Calculated properties

monoclinic Cu2B2S3Se (space group No. 5), +2% biaxial strain parallel to (001), zero out-of-plane strain
functional: DFT (PBEsol)
energy relative to the unstrained cell: 9.676 meV/atom
mean in-plane stress, positive in tension: 5.153 GPa

Y2CrZnC (space group P4/mmm)
functional: DFT (r2SCAN)
permittivity at 633 nm (ε1): 6.7
permittivity at 633 nm (ε2): 16

CCl4 (space group I-42m)
functional: r2SCAN+D3(BJ)
volume: 24.8 Å³ per atom

fcc Al(110)/orthorhombic HfTe5(010) interface
functional: r2SCAN+rVV10
work of separation: 0.45 J/m²
shortest distance across: 2.69 Å
contact potential: -0.43 eV

cubic ordered ZnSe0.75S0.25 (110) surface (space group No. 215), Zn2Se2-terminated, with Zn2SeS beneath, from the bulk band edges
functional: DFT (r2SCAN)
surface electron affinity: 4.05 eV

triclinic Os3Al2Si3 (space group No. 2)
functional: DFT (r2SCAN)
electron density of states mass: 1.3 m_e
effective density of conduction states at 300 K: 3.6e+19 per cm³
distance to the next conduction band: 0.53 eV
hole mass: 0.33 m_e
hole density of states mass: 0.38 m_e
effective density of valence states at 300 K: 5.8e+18 per cm³

tetragonal VW2 (space group No. 139)
functional: PET-OMat-S (machine-learned potential)
lowest optical phonon at the zone centre (negative if imaginary): 160.3 cm⁻¹

Zr8FeNiCo2 (space group P422)
functional: hybrid DFT (HSE06)
volume: 18.4 Å³ per atom

rhombohedral TlCd(NO2)3 (space group No. 146), Tl-site vacancy, in equilibrium with the host's decomposition products
functional: r2SCAN with HSE06 band edges
remark: further charges may be stable
formation energy with Fermi level at valence band top (charge 0): 1.11 eV
formation energy with Fermi level at valence band top (charge -1): 2.19 eV

monoclinic Y5Ag (space group No. 12)
functional: DFT (r2SCAN)
log moment slope with log volume: 2.07
hydrostatic bulk modulus: 43.1 GPa

Rb3K4AgF8 (space group C2/m)
functional: hybrid DFT (HSE06)
calculated band gap with spin-orbit coupling: 5.22 eV

tetragonal Sr2YAgF8 (space group No. 139)
functional: MS0
calculated smallest direct gap: 3.700 eV

Mg/AlP(001)
functional: r2SCAN with HSE06 band edges
remark: this method failed a lab check: a barrier's change between two contacts on one III–V crystal; this method failed a lab check: a barrier's change between two nitrides or other such compounds on Si or Ge
electron barrier: 0.67 eV
hole barrier: 1.59 eV

orthorhombic Ag2PSe3 (space group No. 19), As atom occupying a Se lattice site, at (0.21, 0.88, 0.74) on Wyckoff site 4a, growth optimized to form this defect
functional: r2SCAN with HSE06 band edges
formation energy with Fermi level in mid gap: 0.57 eV

rhombohedral ordered Ba0.5Sr0.5O (space group No. 166), Ba-site vacancy
functional: r2SCAN with HSE06 band edges
unpaired electrons (charge 0): 0.00
unpaired electrons (charge -1): 1
unpaired electrons (charge -2): 0.00

K2NaFeO3 (space group Cmme)
functional: r2SCAN+U
energy above hull: 0.0 meV/atom
density: 2.99 g/cm³

trigonal SrSiTeO6 (space group No. 149)
functional: DFT (r2SCAN)
electron Frohlich coupling: 2.36
electron polaron binding: 155 meV
electron polaron mass: 0.89 m_e
mean longitudinal polar phonon: 64 meV

tetragonal Cu4HfTe4 (space group No. 121)
functional: DFT (r2SCAN)
bulk modulus: 55 GPa

tetragonal CaSnF4 (space group No. 123)
functional: DFT (r2SCAN)
mean electron mass: 0.59 electron masses

tetragonal Sc5Cu2Bi (space group No. 140)
functional: DFT (r2SCAN)
resistivity times mean free path along worst axis: 31.3 ×10⁻¹⁶ Ω m²

melt-quenched amorphous GeSbS (atomic ratio Ge:Sb:S = 35:15:50)
functional: r2SCAN+rVV10
remark: a learned potential made the glass
mean Born charge (Ge): 2.21 e
mean Born charge (S): -2.02 e
mean Born charge (Sb): 1.51 e

TaNbCo3Cu (space group R3m)
functional: PET-OMat-S (machine-learned potential)
lowest optical phonon at the zone centre (negative if imaginary): 21.99 cm⁻¹

monoclinic Ba4PtSeBr2 (space group No. 10)
functional: r2SCAN+rVV10
net moment: 0.20 μB per atom

tetragonal NaAlSe2 (space group No. 140)
functional: DFT (r2SCAN)
distance to the next valence band: 0.55 eV